Simulation summary

BEEF-vdW predicts that Heusler Pd2MnSn has a volume of the unit cell (16 atoms) of 272.6 Å³.
r²SCAN+D3(BJ) predicts that SnBr2I2 [C2/c] has a unit cell volume (Z = 4) of 827.8 Å³.
DFT (PBEsol) predicts that NbSnO4 [No. 115] has a unit cell volume (Z = 1) of 64.27 Å³.
HSE06 hybrid DFT predicts that CaAgSn2 [No. 129] has a volume of the conventional unit cell (8 atoms) of 199.7 Å³.
DFT (PBEsol) predicts that K4IBrCl2F4 [No. 38] has a conventional cell volume (24 atoms) of 567.4 Å³.
DFT (PBE) predicts that LiFePd6 [No. 225] has a volume of the conventional unit cell (32 atoms) of 467.8 Å³.
DFT (PBEsol) gives AuAlS2 [P63/mmc] a cell volume (8 atoms) of 152.4 Å³.
r2SCAN meta-GGA predicts that ZrTaNi [Fmmm] has a cell volume (Z = 8) of 399.6 Å³.